Computed values

Within DFT (r2SCAN), V2W in P-3m1 is found to have a total magnetic moment of 0.37 μB/formula unit.